## alpha-PbO2-type MgF2, thulium at the magnesium position (Tm_Mg)
r2SCAN with HSE06 band edges results
remark: further charges may be stable
unpaired electrons outside 4f shells (charge +1): 0.00
unpaired electrons outside 4f shells (charge 0): 1

## LiMg2RuH7 (#194), terbium at the lithium position (Tb_Li)
r2SCAN with HSE06 band edges results
remark: further charges may be stable
unpaired electrons outside 4f shells (charge +2): 0.00
unpaired electrons outside 4f shells (charge +1): 1
unpaired electrons outside 4f shells (charge 0): 2

## orthorhombic Al<sub>4</sub>SnO<sub>7</sub> (Pmn2<sub>1</sub>), Nd dopant on a Sn site
r2SCAN with HSE06 band edges results
remark: further charges may be stable
unpaired electrons outside 4f shells (charge +1): 0.00
unpaired electrons outside 4f shells (charge 0): 1

## Ca2ThSi8O20 (#97), erbium at the calcium position (Er_Ca)
r2SCAN with HSE06 band edges results
unpaired electrons outside 4f shells (charge +1): 0.00
unpaired electrons outside 4f shells (charge 0): 1
unpaired electrons outside 4f shells (charge -1): 0.00